- half-Heusler ZrCoAs: r2SCAN volume of the unit cell 195.2 Å³, number of formula units Z 4
- Ta3Mo2 (R-3m): OFR2 volume of the unit cell (hexagonal axes, 15 atoms) 250.8 Å³
- Cu2SnS3 (Cc): MS2 volume of the unit cell 484.3 Å³, number of formula units Z 4
- Sb2SSeTe (R3m): MACE-MPA-0+D3(BJ) (machine-learned potential) volume of the unit cell (hexagonal axes, Z = 3) 399.3 Å³
- YSc2GaN4 (I-4m2): PET-MAD-S 1.6 (machine-learned potential) volume of the unit cell (16 atoms) 190.4 Å³
- TlHgInBr6 (P312): SevenNet-l3i5 (machine-learned potential) volume of the unit cell (Z = 1) 330.2 Å³
- HP-clinoenstatite MgSiO3: HSE06 volume of the unit cell 407.3 Å³, number of formula units Z 8, volume per atom 10.18 Å³
- MgScInS4 (P4122): r²SCAN+rVV10 volume of the unit cell (28 atoms) 612.9 Å³
- orthorhombic PdGe: r2SCAN volume of the unit cell 129.2 Å³, number of atoms in the cell 8, volume per atom 16.15 Å³
- MoSi3C4 (Cm): PBEsol volume of the unit cell 175.9 Å³, number of formula units Z 2
- Sc2B2SbP3 (Fmm2): PET-OMat-S (machine-learned potential) volume of the unit cell (32 atoms) 597.2 Å³
- ReO3-type UO3: r2SCAN volume of the unit cell 70.80 Å³, number of atoms in the cell 4